| crystal | symmetry | functional | remark | result |
|---|---|---|---|---|
| tetragonal B$_2$Cu$_2$O$_6$Sr | I$\bar{4}$2m | r²SCAN | - | highest phonon frequency 1424 cm-1; highest longitudinal phonon frequency at gamma 1401 cm-1; mean phonon frequency 480 cm-1; Debye temperature of the mean phonon frequency 921 K; widest phonon gap 244 cm-1; zero point energy 89.3 meV/atom |
| triclinic Br$_{10}$PdY$_6$ | P$\bar{1}$ | r2SCAN+rVV10 | - | highest phonon frequency 234 cm-1; highest longitudinal phonon frequency at gamma 234 cm-1; mean phonon frequency 118 cm-1; Debye temperature of the mean phonon frequency 226 K; widest phonon gap 0 cm-1; zero point energy 21.9 meV/atom |
| Sr2CoO2Cl2 | I4/mmm | r2SCAN+U | - | highest phonon frequency 619 cm-1; highest longitudinal phonon frequency at gamma 559 cm-1; mean phonon frequency 214 cm-1; Debye temperature of the mean phonon frequency 411 K; widest phonon gap 0 cm-1; zero point energy 39.9 meV/atom |
| Cu(NH3)2Br | C2/c | r2SCAN+rVV10 | - | highest phonon frequency 3435 cm-1; highest longitudinal phonon frequency at gamma 3435 cm-1; mean phonon frequency 1160 cm-1; Debye temperature of the mean phonon frequency 2225 K; widest phonon gap 1611 cm-1; zero point energy 215.8 meV/atom |
| B6O | R-3m | r²SCAN | - | highest phonon frequency 1166 cm-1; mean phonon frequency 750 cm-1; Debye temperature of the mean phonon frequency 1438 K; widest phonon gap 67 cm-1; zero point energy 139.4 meV/atom; isochoric specific heat at 298 K 0.872 J/(g K) |
| inverse spinel Co$_2$CuO$_4$ | Imma | r2SCAN+U | may be too low, without LO-TO splitting | highest phonon frequency 669 cm-1 |
| Sc2GeSe | R-3m | r²SCAN | - | highest phonon frequency 283 cm-1; mean phonon frequency 177 cm-1; Debye temperature of the mean phonon frequency 339 K; widest phonon gap 0 cm-1; zero point energy 32.9 meV/atom; isochoric specific heat at 298 K 0.387 J/(g K) |
| monoclinic PdSe$_3$Sn | C2/m | r2SCAN+rVV10 | - | highest phonon frequency 264 cm-1; mean phonon frequency 147 cm-1; Debye temperature of the mean phonon frequency 283 K; widest phonon gap 16 cm-1; zero point energy 27.4 meV/atom; isochoric specific heat at 298 K 0.256 J/(g K) |
| orthorhombic CsTe$_3$TmZn | Cmcm | r2SCAN+rVV10 | - | highest phonon frequency 200 cm-1; highest longitudinal phonon frequency at gamma 200 cm-1; mean phonon frequency 96 cm-1; Debye temperature of the mean phonon frequency 185 K; widest phonon gap 0 cm-1; zero point energy 17.9 meV/atom |
| BiNi2ScO6 | R3 | r2SCAN+U | - | highest phonon frequency 642 cm-1; highest longitudinal phonon frequency at gamma 634 cm-1; mean phonon frequency 343 cm-1; Debye temperature of the mean phonon frequency 657 K; widest phonon gap 24 cm-1; zero point energy 63.7 meV/atom |
| Pb3(PO4)2 | C2/c | r²SCAN | - | highest phonon frequency 1100 cm-1; highest longitudinal phonon frequency at gamma 1100 cm-1; mean phonon frequency 395 cm-1; Debye temperature of the mean phonon frequency 757 K; widest phonon gap 316 cm-1; zero point energy 73.4 meV/atom |